Formula  Symmetry  System  Method  Remark  Result  expt.
ordered Hf0.875Zr0.125O2  P-1  (-3 1 1)-oriented surface  r2SCAN  -  γ_surf 1.45 J m-2  -
SrCu2GeS4  P3221  -  r2SCAN+rVV10  -  magnetic moment 0.00 Bohr magnetons per atom  -
cristobalite-type BAsO4  I-4  -  HSE06  -  computed minimum direct energy gap 7.24 eV; computed energy gap including spin-orbit interaction 6.85 eV  -
Cs3Ce2SnS6  C2/m  -  HSE06  -  computed energy gap 0.22 eV  -
ZnGa2TiO6  I212121  -  r2SCAN  -  magnetic moment 0.00 Bohr magnetons per atom  -
Cs2TiP2  Ibam  Nb dopant on a Ti site (Nb_Ti), 1 in every 6 substituted  HSE06  -  ΔE_sub 0.96 eV  -
V2Pt3S3Se7  Cm  free-standing 2D crystal, 1 layer thick  r2SCAN+D3(BJ)  -  cleavage energy 0.43 J m-2  -
ordered Sb0.5As0.5Bi3  R3m  -  r2SCAN  -  lowest Γ-point phonon frequency excluding acoustic modes (imaginary reported as negative) 30.42 cm^-1  -
PrMnNi4  F-43m  -  r2SCAN  -  mass density 8.32 g/cc; E_hull (compound itself excluded from the hull) 53 meV per atom; DOS at EF 0.81 per eV per atom  -
21R-SiC  -  Al dopant on a Si site (Al_Si), 3a site at (0, 0, 0.24)  HSE06  further charges may be stable  acceptor ionization energy (0/−) 0.39 eV; trap depth Ec − Et (0/−) 2.34 eV  SiC (4H, P63mc): defect level above the valence band = 191 meV (for Al, acceptor, hexagonal site, photoluminescence); SiC (6H, P63mc): defect level above the valence band = 200 meV (for Al, acceptor, Si site)
CuZnTe2  R3m  -  r2SCAN+rVV10  -  ρλ product along the least favorable axis 24.1 ×10⁻¹⁶ Ω m²  -
Zr6Re6AlSi5  P-6  -  r2SCAN  -  ΔHf -0.76 eV atom⁻¹  -